Calculated properties

| Crystal | Method | Remark | Result |
|---|---|---|---|
| Mn3Co in contact with a-HfO2 | r2SCAN with HSE06 band edges | a learned potential made the glass; doubtful | hole Schottky barrier 3.719 eV |
| Cd3La in contact with a-Al2O3 | r2SCAN with HSE06 band edges | a learned potential made the glass; doubtful | hole Schottky barrier 4.747 eV |
| crystalline AgTi on amorphous HfSiO4 with 7 O/nm² between them | r2SCAN with HSE06 band edges | a learned potential made the glass; doubtful | hole Schottky barrier 4.507 eV |
| largely disordered Ba3Mo on amorphous Al2O3 with 7 O/nm² between them | r2SCAN with HSE06 band edges | a learned potential made the glass; doubtful | hole Schottky barrier 5.43 eV |
| V in contact with a-Al2O3 | r2SCAN with HSE06 band edges | a learned potential made the glass; doubtful | hole Schottky barrier 4.568 eV |
| crystalline Mo3Ru in contact with a-Al2O3, with 7 O/nm² at the interface | r2SCAN with HSE06 band edges | a learned potential made the glass; doubtful | hole Schottky barrier 3.549 eV |
| crystalline Cr in contact with a-HfSiO4, with 7 O/nm² at the interface | r2SCAN with HSE06 band edges | a learned potential made the glass; doubtful | hole Schottky barrier 3.754 eV |
| a-Si0.8Mg0.2O1.8/GaN heterojunction | r2SCAN with hybrid band edges | a learned potential made the glass | ΔE_v (barrier for holes) 1.80 eV |
| a-La0.5Si0.5O1.07N0.46/GaN heterojunction | r2SCAN with hybrid band edges | a learned potential made the glass | ΔE_v (barrier for holes) 0.057 eV |
| W3Ru on amorphous ZrO2 | r2SCAN with HSE06 band edges | a learned potential made the glass; doubtful | hole Schottky barrier 3.78 eV |
| crystalline NiRu in contact with a-ZrO2 | r2SCAN with HSE06 band edges | a learned potential made the glass; doubtful | hole Schottky barrier 3.464 eV |
| a-Be0.8Ca0.2O/4H-SiC heterojunction | r2SCAN with hybrid band edges | a learned potential made the glass | ΔE_v (barrier for holes) 2.664 eV |
| crystalline PdTc in contact with a-Al2O3, with 2 O/nm² at the interface | r2SCAN with HSE06 band edges | a learned potential made the glass; doubtful | hole Schottky barrier 3.36 eV |
| a-Si0.9Y0.1O1.95/GaN heterojunction | r2SCAN with hybrid band edges | a learned potential made the glass | ΔE_v (barrier for holes) 1.948 eV |